Calculated properties

[r²SCAN] Sc6CBi2 in Fm-3m, no. 225: absorption cross section per particle volume (C_abs/V) for a small sphere immersed in water, 400 to 700 nm = 14 μm²/μm³, absorption cross section per particle volume (C_abs/V) for a small sphere immersed in water, 700 to 1350 nm = 9.2 μm²/μm³
[r²SCAN] TiAgAl2 in P4/mmm, no. 123: absorption cross section per particle volume (C_abs/V) for a small sphere immersed in water, 400 to 700 nm = 12 μm²/μm³, absorption cross section per particle volume (C_abs/V) for a small sphere immersed in water, 700 to 1350 nm = 4.8 μm²/μm³
[r²SCAN] BaPd2P4 in I4/mmm, no. 139: absorption cross section per particle volume (C_abs/V) for a small sphere immersed in water, 400 to 700 nm = 18 μm²/μm³, absorption cross section per particle volume (C_abs/V) for a small sphere immersed in water, 700 to 1350 nm = 7.8 μm²/μm³
[r²SCAN] SrCa5Au6 in Cmmm, no. 65: absorption cross section per particle volume (C_abs/V) for a small sphere immersed in water, 400 to 700 nm = 38 μm²/μm³, absorption cross section per particle volume (C_abs/V) for a small sphere immersed in water, 700 to 1350 nm = 5.8 μm²/μm³
[r²SCAN] VRu3 in P6_3/mmc, no. 194: absorption cross section per particle volume (C_abs/V) for a small sphere immersed in water, 400 to 700 nm = 5.7 μm²/μm³, absorption cross section per particle volume (C_abs/V) for a small sphere immersed in water, 700 to 1350 nm = 2.8 μm²/μm³
[r²SCAN] Mg4ZnSn in R-3m, no. 166: absorption cross section per particle volume (C_abs/V) for a small sphere immersed in water, 400 to 700 nm = 9.8 μm²/μm³, absorption cross section per particle volume (C_abs/V) for a small sphere immersed in water, 700 to 1350 nm = 12 μm²/μm³
[r²SCAN] Au4In2SnBi in Fmmm: absorption cross section per particle volume (C_abs/V) for a small sphere immersed in water, 400 to 700 nm = 7.3 μm²/μm³, absorption cross section per particle volume (C_abs/V) for a small sphere immersed in water, 700 to 1350 nm = 2.1 μm²/μm³
[r²SCAN] Nb5Ru6Cu in Immm, no. 71: absorption cross section per particle volume (C_abs/V) for a small sphere immersed in water, 400 to 700 nm = 7.1 μm²/μm³, absorption cross section per particle volume (C_abs/V) for a small sphere immersed in water, 700 to 1350 nm = 3.2 μm²/μm³
[r²SCAN] Hf2Ni2P3 in C2/m, no. 12: absorption cross section per particle volume (C_abs/V) for a small sphere immersed in water, 400 to 700 nm = 15 μm²/μm³, absorption cross section per particle volume (C_abs/V) for a small sphere immersed in water, 700 to 1350 nm = 5.5 μm²/μm³
[r²SCAN] Ag12Au3In in P4/mmm, no. 123: absorption cross section per particle volume (C_abs/V) for a small sphere immersed in water, 400 to 700 nm = 39 μm²/μm³, absorption cross section per particle volume (C_abs/V) for a small sphere immersed in water, 700 to 1350 nm = 0.98 μm²/μm³
[r²SCAN] orthorhombic MnP: absorption cross section per particle volume (C_abs/V) for a small sphere immersed in water, 400 to 700 nm = 12 μm²/μm³, absorption cross section per particle volume (C_abs/V) for a small sphere immersed in water, 700 to 1350 nm = 5.1 μm²/μm³
[r²SCAN] Sc2MgGa9 in P4/mmm, no. 123: absorption cross section per particle volume (C_abs/V) for a small sphere immersed in water, 400 to 700 nm = 8.2 μm²/μm³, absorption cross section per particle volume (C_abs/V) for a small sphere immersed in water, 700 to 1350 nm = 2.5 μm²/μm³
[r²SCAN] Sc8CoGa3 in P6_3mc, no. 186: absorption cross section per particle volume (C_abs/V) for a small sphere immersed in water, 400 to 700 nm = 15 μm²/μm³, absorption cross section per particle volume (C_abs/V) for a small sphere immersed in water, 700 to 1350 nm = 4.1 μm²/μm³
[r²SCAN] SrScPt2Zn in I-4m2, no. 119: absorption cross section per particle volume (C_abs/V) for a small sphere immersed in water, 400 to 700 nm = 19 μm²/μm³, absorption cross section per particle volume (C_abs/V) for a small sphere immersed in water, 700 to 1350 nm = 7.8 μm²/μm³
[r²SCAN] CaLa2Ir9 in R-3m, no. 166: absorption cross section per particle volume (C_abs/V) for a small sphere immersed in water, 400 to 700 nm = 11 μm²/μm³, absorption cross section per particle volume (C_abs/V) for a small sphere immersed in water, 700 to 1350 nm = 3.5 μm²/μm³
[r²SCAN] La3NiN in Pnma, no. 62: absorption cross section per particle volume (C_abs/V) for a small sphere immersed in water, 400 to 700 nm = 21 μm²/μm³, absorption cross section per particle volume (C_abs/V) for a small sphere immersed in water, 700 to 1350 nm = 6.9 μm²/μm³